When Gd₅Au₉Zn₃Si₄ in P-6 is calculated with PBE+U, the unit-cell volume is 411.8 Å³ and the number of atoms in the cell is 21.
We ran EAM (force field) on Ti4NiAl7 in Immm and found that its unit cell volume (24 atoms) is 397.5 Å³.
When Rb3Bi2Br9 in P1 is calculated with r2SCAN+rVV10, the unit-cell volume is 502.3 Å³ and the number of formula units Z is 1.
When WNi₃ in P4/mmm is calculated with r2SCAN, the volume of the unit cell (Z = 1) is 47.36 Å³.
When Pb2SnTiS6 in Amm2 is calculated with AM05, the volume of the conventional unit cell is 566.7 Å³ and the number of formula units Z is 2.
When Na₂ZnSn₂S₆ in Fdd2 is calculated with B3LYP, the unit cell volume is 2425 Å³, the number of formula units Z is 8 and the volume per atom is 27.56 Å³.
We ran r2SCAN on BaLa₃Ru₇IrB₈ in P-1 and found that its conventional cell volume (Z = 2) is 614.0 Å³.
When LaYCu₂Ga₂ in P-3m1 is calculated with PBEsol, the unit-cell volume (Z = 1) is 120.1 Å³.
We ran PBEsol on chalcopyrite MgSiSb₂ and found that its unit cell volume (Z = 4) is 477.7 Å³ and its volume per atom is 29.86 Å³.
We ran PBE+D3 on CaTe₂O₅ in P2₁/c and found that its unit-cell volume is 537.9 Å³, its number of atoms in the cell is 32 and its volume per atom is 16.81 Å³.
We ran HSE06 on YMg₅ in P6/mmm and found that its unit cell volume (6 atoms) is 150.8 Å³.
When Si(SeO₃)₂ in P2₁/c is calculated with r2SCAN, the conventional cell volume is 217.4 Å³ and the number of atoms in the cell is 18.
When NiV2S4 in C2/m is calculated with AM05, the volume of the conventional unit cell (Z = 2) is 196.3 Å³.
When Cu3Al in Pmmn is calculated with PET-OMat-S (machine-learned potential), the unit-cell volume is 98.83 Å³, the number of formula units Z is 2 and the volume per atom is 12.35 Å³.
When LiAlTeSe in Cc is calculated with HSE06+D3, the conventional cell volume is 396.8 Å³, the number of formula units Z is 4 and the volume per atom is 24.80 Å³.
When Sr₂Mg₆Zn₃ in P-62m is calculated with r2SCAN, the unit cell volume (11 atoms) is 282.9 Å³.